Compound; Space group; System; Method; Remark; Result; measured
Si2N2O; Cmc21; As migration by the interstitial mechanism, orthorhombic, charge -1; HSE06 hybrid DFT; -; migration energy barrier along the [0 0 1] direction 0.77 eV; -
Ba5Sb3F; #140; F hopping between interstitial positions, ion charge: -1, path: the easiest; HSE06 on a learned potential's paths; -; E_mig 0.60 eV; -
CoSi2; Fm-3m; Al migration by the vacancy mechanism, fluorite-type, on Co's site, paired with a vacancy of Co; r2SCAN meta-GGA; -; "migration barrier in all three dimensions 3.02 eV; highest solute-jump saddle-point energy E_sp 3.02 eV"; -
BN; -; Ca migration by the interstitial mechanism, hexagonal, charge +2; r2SCAN meta-GGA; this method missed its lab check; migration energy within the (0 0 1) plane 0.40 eV; -
copper nitride; #221; Cu diffusion via vacancies, ion charge: 1, path: the easiest; HSE06 on a learned potential's paths; -; E_mig 0.69 eV; -
4H-silicon carbide; -; Au hopping between interstitial positions, +1 charge state; CCSD(T) embedded in RPA+; "r2SCAN's value in the smaller cell, where this and the later corrections are taken, differs from the larger cell's by 0.27 eV; this method missed its lab check"; migration energy within the (0 0 1) plane 0.78 eV; -
zinc-blende cadmium telluride; -; Ge hopping between interstitial positions, +2 charge state; RPA+ on HSE06's orbitals; this method missed its lab check; migration energy for three-dimensional diffusion 0.92 eV; -
bcc molybdenum; #229; vacancy-assisted diffusion of substitutional Ta on Mo sites; r2SCAN meta-GGA; -; "migration barrier in all three dimensions 1.50 eV; highest solute-jump saddle-point energy E_sp 1.46 eV; diffusivity activation energy E_A 4.58 eV; energy of vacancy formation 3.07 eV; solute-vacancy binding energy (positive = attractive) -0.01 eV"; Mo (phase not stated): activation energy of diffusion = 83 kcal/mol (polycrystal, for Ta, 1973 to 2423 K, tracer residual activity)